{"compound": "Ag2PSe3", "space_group": "#19", "system": "iodine dopant on a selenium site (ISe), Wyckoff position 4a (0.21, 0.88, 0.74)", "method": "r2SCAN with HSE06 band edges", "unpaired-electron count n_unp at a net charge of +1": 0.00, "unpaired-electron count n_unp at a net charge of 0": 1, "unpaired-electron count n_unp at a net charge of -1": 0.00}
{"compound": "Ca2Ni2In", "space_group": "C2/c", "method": "DFT (r2SCAN)", "spectral extent of optical hyperbolicity [eV]": 0.00, "average imaginary part of the interband relative permittivity (800–2500 nm)": 40}
{"compound": "Zr3HfO8", "space_group": "#1", "system": "zirconium-on-hafnium antisite (ZrHf)", "method": "hybrid DFT (HSE06)", "(2+/0) level relative to the valence band maximum [eV]": 0.68, "(2+/0) level's depth below the conduction band minimum [eV]": 4.87}
{"compound": "NiK2Br6", "space_group": "#225", "method": "r2SCAN+U+rVV10", "L* value": 42, "color coordinate a*": -12, "CIELAB b* (+ yellow, − blue)": -12, "C* (CIELAB color)": 17}
{"compound": "a-O0.6667Hf0.1667Si0.1667", "system": "arsenic dopant on an oxygen site (AsO), site-averaged", "method": "DFT (r2SCAN)", "remark": "the same calculation in HSE06 failed its lab check; a learned potential made the glass", "(1+/0) level relative to the valence band maximum [eV]": 2.39, "(0/1−) level relative to the valence band maximum [eV]": 2.97, "(1+/1−) level relative to the valence band maximum [eV]": 2.68}
{"compound": "LaCaF5", "space_group": "#15", "method": "DFT (r2SCAN)", "calcium electric field gradient (Vzz) [×10²¹ V/m²]": 2.07, "electric field gradient asymmetry η at the calcium nucleus": 0.33, "absolute value of eQV_zz/h at the calcium nucleus [MHz]": 2.04, "highest NQR transition frequency for Ca [MHz]": 0.433, "lanthanum electric field gradient (Vzz) [×10²¹ V/m²]": 15.4, "electric field gradient asymmetry η at the lanthanum nucleus": 0.36}
{"compound": "Ag5AsSe4", "space_group": "#1", "method": "r2SCAN+SOC", "remark": "The undoped crystal's own electrons and holes change the coefficient by 10 μV/K or more up to 10¹⁸ per cm³ at 900 K, and the second set's often at heavier doping and lower temperature too. Those values hang on the gap, and on giving electrons and holes the same relaxation time. r2SCAN usually makes a gap too narrow. HSE06 gives these bands a gap of 1.52 eV", "intrinsic carrier conc. (T = 600 K) [cm⁻³]": 3e+15, "intrinsic carrier conc. (T = 900 K) [cm⁻³]": 2.1e+17}
{"compound": "CdMgS2", "space_group": "#141", "method": "hybrid DFT (HSE06)", "calculated lowest direct bandgap [eV]": 2.57, "calculated Eg^SOC [eV]": 1.83}
{"compound": "Au3CuLa2Ge4", "space_group": "#115", "method": "DFT (r2SCAN)", "ρλ figure of merit along the worst transport axis [×10⁻¹⁶ Ω m²]": 31.9}
{"compound": "SrPt3P", "space_group": "P4/nmm", "system": "(001) surface, ending in Pt over 2 Sr and, on the other side, ending in P over 4 Pt", "method": "DFT (r2SCAN)", "surface energy averaged over both terminations [J/m2]": 1.39, "mean tensile surface stress τ (in-plane average) [N/m]": 0.6}
{"compound": "Mo3WTe2S6", "space_group": "#187", "method": "r2SCAN+rVV10", "elastic shear modulus [GPa]": 35.7, "tensile modulus [GPa]": 87.9, "Poisson's ratio ν": 0.23, "volumetric mass density [g/cm3]": 6.45, "bulk modulus under hydrostatic loading [GPa]": 40.2, "universal anisotropy index (5G_V/GR + KV/KR − 6)": 4.4}
{"compound": "ZnNi2Pd", "space_group": "#123", "method": "hybrid DFT (HSE06)", "min. optical phonon freq. at Γ (imag. as negative) [1/cm]": 132.6}